Simulation summary

At the r²SCAN+rVV10 level, I4/mmm TiAl3(112) on Pm-3m Ni3Si(110), fit 2 shows an interface separation energy of 4.65 J/m^2, a minimum atom–atom distance between film and substrate of 2.32 Å and a work function difference (TiAl3 minus Ni3Si) of -0.150 eV. At the r²SCAN+rVV10 level, Pd (100) deposited on CaF2 (111) (remark: this method failed a lab check: work of separation) shows an interface separation energy of 0.58 J/m^2. According to r²SCAN+rVV10, Co2FeGa (100) deposited on WN (10-10) has an interface separation energy of 3.84 J/m^2, a minimum atom–atom distance between film and substrate of 2.04 Å and a work function difference (Co2FeGa minus WN) of -0.846 eV. At the r²SCAN+rVV10 level, MgCl2 (0001) deposited on Al2TiO5 (010) shows an interface separation energy of 0.244 J/m^2, a minimum atom–atom distance between film and substrate of 3.02 Å and an interface dipole potential of -0.110 eV. At the r²SCAN+rVV10 level, orthorhombic BiVO4 (010) deposited on HfO2 (010) (Pbca) shows an interface separation energy of 2.10 J/m^2, a minimum atom–atom distance between film and substrate of 2.12 Å and an interface dipole potential of -0.09 eV. At the r²SCAN+rVV10 level, Al (100) deposited on NbO (100) shows an interface separation energy of 2.95 J/m^2, a minimum atom–atom distance between film and substrate of 2.71 Å and a work function difference (Al minus NbO) of 0.992 eV. According to r²SCAN+rVV10, I4/mcm Hf2Si(211) on Im-3m W(110) has an interface separation energy of 5.11 J/m^2, a minimum atom–atom distance between film and substrate of 2.47 Å and a work function difference (Hf2Si minus W) of -0.74 eV. According to r²SCAN+rVV10, NaCl (100) deposited on MgB7 (010) has an interface separation energy of 0.450 J/m^2, a minimum atom–atom distance between film and substrate of 2.36 Å and an interface dipole potential of -0.801 eV. According to r²SCAN+rVV10, P63/mmc Zr(10-10) on P42/nmc HfO2(001) (remark: this method failed a lab check: work of separation) has an interface separation energy of 2.50 J/m^2. According to r²SCAN+rVV10, P21/c Ca3WO6(001) on P63/m Ba4Ta2O9(0001) has an interface separation energy of 1.09 J/m^2, a minimum atom–atom distance between film and substrate of 2.32 Å and an interface dipole potential of 2.33 eV. At the r²SCAN+rVV10 level, the Rh (111)–C40-type TaSi2 (0001) interface (remark: this method failed its lab check) shows a work of interfacial separation per unit area of 5.40 J/m^2, an adhesion energy Wad (capped at twice the metal's surface energy) of 5.34 J/m^2 and a θc of 0 degrees. At the r²SCAN+rVV10 level, PrMg2 (110) deposited on HoMg (110) shows an interface separation energy of 1.79 J/m^2, a minimum atom–atom distance between film and substrate of 3.02 Å and a work function difference (PrMg2 minus HoMg) of -0.56 eV. At the r²SCAN+rVV10 level, Hf (10-10) deposited on Bi2In4S9 (100) (remark: this method failed a lab check: work of separation) shows an interface separation energy of 2.88 J/m^2. At the r²SCAN+rVV10 level, AlSb (110) deposited on MgO (100), fit 2 shows an interface separation energy of 0.403 J/m^2, a minimum atom–atom distance between film and substrate of 1.88 Å and an interface dipole potential of 1.78 eV. At the r²SCAN+rVV10 level, ScSe (100) deposited on Cu (110), fit 3 shows an interface separation energy of 1.58 J/m^2, a minimum atom–atom distance between film and substrate of 2.54 Å and a work function difference (ScSe minus Cu) of -1.51 eV. According to r²SCAN+rVV10, Sn (101) deposited on Nb3Pt (110) has an interface separation energy of 3.36 J/m^2, a minimum atom–atom distance between film and substrate of 2.78 Å and a work function difference (Sn minus Nb3Pt) of 0.376 eV. At the r²SCAN+rVV10 level, Ta(110) on TaN-ended Ta2N(10−11) (ε-Fe2N structure) shows a work of interfacial separation per unit area of 3.71 J/m^2, an adhesion energy Wad (capped at twice the metal's surface energy) of 3.71 J/m^2, a θc of 73 degrees and an interface distance d_int of 1.75 Å. At the r²SCAN+rVV10 level, Cu3Au(111) on B-ended ZrB2(0001) (aluminium diboride structure) shows a work of interfacial separation per unit area of 3.87 J/m^2, an adhesion energy Wad (capped at twice the metal's surface energy) of 3.26 J/m^2, a θc of 0 degrees and an interface distance d_int of 1.83 Å. At the r²SCAN+rVV10 level, RbCaF3 (100) deposited on Ge (100) shows an interface separation energy of 0.405 J/m^2, a minimum atom–atom distance between film and substrate of 1.99 Å and an interface dipole potential of -1.97 eV. According to r²SCAN+rVV10, ScPd3 (100) deposited on ThO2 (111), fit 3 (remark: this method failed a lab check: work of separation) has an interface separation energy of 1.23 J/m^2. At the r²SCAN+rVV10 level, Ni3Sn4 (001) deposited on MoB2 (10-14) shows an interface separation energy of 2.50 J/m^2, a minimum atom–atom distance between film and substrate of 2.03 Å and a work function difference (Ni3Sn4 minus MoB2) of -0.38 eV. According to r²SCAN+rVV10, CuAl2 (101) deposited on Pt3Ge2 (001) has an interface separation energy of 2.63 J/m^2, a minimum atom–atom distance between film and substrate of 2.33 Å and a work function difference (CuAl2 minus Pt3Ge2) of -0.231 eV. At the r²SCAN+rVV10 level, Si (100) deposited on InPO4 (011) shows an interface separation energy of 1.98 J/m^2, a minimum atom–atom distance between film and substrate of 1.68 Å and an interface dipole potential of -1.16 eV. At the r²SCAN+rVV10 level, P-3c1 Mg4Ta2O9(0001) on R-3 NiTiO3(0001) shows an interface separation energy of 2.98 J/m^2, a minimum atom–atom distance between film and substrate of 2.10 Å and an interface dipole potential of -1.54 eV. At the r²SCAN+rVV10 level, Rh (110) deposited on Ti2O3 (01-12) shows an interface separation energy of 2.93 J/m^2, a minimum atom–atom distance between film and substrate of 2.05 Å and a work function difference (Rh minus Ti2O3) of 1.58 eV. According to r²SCAN+rVV10, R-3c Fe2O3(0001) on R-3c Al2O3(0001) has an interface separation energy of 3.76 J/m^2, a minimum atom–atom distance between film and substrate of 1.99 Å and an interface dipole potential of -1.83 eV. According to r²SCAN+rVV10, MoSi2 (110) deposited on MoSe2 (0001) (remark: this method failed a lab check: work of separation) has an interface separation energy of 0.664 J/m^2. According to r²SCAN+rVV10, I-42m Cu2CdSiTe4(001) on P3121 Te(10-10) has an interface separation energy of 0.40 J/m^2, a minimum atom–atom distance between film and substrate of 2.54 Å and an interface dipole potential of 0.24 eV. At the r²SCAN+rVV10 level, MgSe (100) deposited on Ge3N4 (10-10) shows an interface separation energy of 1.31 J/m^2, a minimum atom–atom distance between film and substrate of 1.95 Å and an interface dipole potential of -0.870 eV. At the r²SCAN+rVV10 level, NbTe2 (10-1) deposited on Mo2B (101) shows an interface separation energy of 1.85 J/m^2, a minimum atom–atom distance between film and substrate of 2.33 Å and a work function difference (NbTe2 minus Mo2B) of 0.93 eV. According to r²SCAN+rVV10, Ti2AlN (0001) deposited on cubic ZrO2 (111) (remark: this method failed a lab check: work of separation) has an interface separation energy of 2.20 J/m^2. At the r²SCAN+rVV10 level, Sn (100) deposited on ZrTe3 (001) shows an interface separation energy of 0.562 J/m^2, a minimum atom–atom distance between film and substrate of 3.21 Å and a work function difference (Sn minus ZrTe3) of -0.722 eV.